Calculations on CaPoO3 [R3c] with r2SCAN yield a shear modulus μ of 14 GPa and a Young's modulus of 39 GPa.

Calculations on Fd-3m Ge(110) on P-4m2 AlInAs2(112) [zincblende (110)], fit 2 with r²SCAN+rVV10 (remark: not checked against measurements) yield an Ev(Ge) - Ev(AlInAs2) of 0.66 eV and an Ec(Ge) - Ec(AlInAs2) of -0.10 eV.

With r²SCAN+rVV10, we obtain for Ag2CdSnS4 [Pm] a total magnetic moment per atom of 0.00 μ_B/atom.

Calculations on electrons in alpha-Sn [Fd-3m] with HSE06 + SOC yield a peak τ-scaled power factor σS²/τ at 300 K of 14 ×10¹⁰ W/(m K² s), a peak τ-scaled power factor σS²/τ at 600 K of 38 ×10¹⁰ W/(m K² s) and a peak τ-scaled power factor σS²/τ at 900 K of 67 ×10¹⁰ W/(m K² s).

Calculations on Nd2Fe15Co2 [R-3m] with r2SCAN yield an E_f of 0.05 eV/atom.

With r2SCAN, we obtain for Ti3Ag4 [I4/mmm] a normalized volume derivative of the magnetic moment, (V/M)(dM/dV) of 2.12 and a bulk modulus of 124 GPa.

With r2SCAN, we obtain for Rh2B [Pnnm] a distance between the nearest rhodium and boron atoms of 2.10 Å.

Calculations on (C3H6O)(Br2) [C2/c] with r²SCAN+rVV10 yield an effective hole mass mh parallel to [101] of 0.88 m₀, a m*h,b of 4.9 m₀ and an effective mass of holes at an angle of 23° to [10−1] of 31 m₀.

Calculations on Nb5Mn4Ru [P4/mmm] with SCAN+rVV10 yield a DOS within ~0.2 eV of EF of 0.405 states/eV per atom.

Calculations on Sn2SeCl2 [R-3m] with r²SCAN+rVV10 yield a Vzz(Sn) of 1.19 ×10²¹ V/m², a (Vxx − Vyy)/Vzz at the Sn site of 0.00, a Vzz(Se) of 0.88 ×10²¹ V/m², a (Vxx − Vyy)/Vzz at the Se site of 0.00, a Vzz(Cl) of -2.17 ×10²¹ V/m² and a (Vxx − Vyy)/Vzz at the Cl site of 0.00.

Calculations on interstitial H in LaCuOS [P4/nmm] with r²SCAN with HSE06 band edges yield a zero-phonon energy for electron capture at a centre of charge 0 of 1.81 eV, a relaxation energy for electron capture in charge state 0 of 0.49 eV, a mean phonon energy Eph for capture of an electron by the 0 charge state of 68 meV, a classical activation energy for non-radiative electron capture by a centre of charge 0 of 0.89 eV, an emission peak energy for radiative electron capture in charge state 0 of 1.32 eV and a PL FWHM (300 K, electron capture, initial charge 0) of 0.46 eV.

Calculations on the SrAu2SnS4(010) surface [I222] (terminated by AuS2 over SrSn) with r²SCAN+rVV10 yield a specific surface energy of 0.49 J m⁻².

With r²SCAN+U+rVV10 and HSE06, we obtain for C3H3LiMnO6 [P2_13] a static dielectric constant ε0 of 4.7.

Calculations on ScZr2Al [P4/mmm] with r2SCAN yield a mean interband ε″ (800–2500 nm) of 43.

With r2SCAN, we obtain for Sc2ZrZn2 [Cmcm] an elastic modulus c11 of 115 GPa, an elastic modulus c12 of 68.7 GPa, an elastic modulus c13 of 68.3 GPa, an elastic modulus c22 of 163 GPa, an elastic modulus c23 of 25.9 GPa and an elastic modulus c33 of 157 GPa.

With r²SCAN+U, we obtain for CaTiVO5 [C2/c] a spin splitting between the valence band edges of 2.55 eV and an energy of the other spin channel's band edge above the conduction band minimum of 0.47 eV.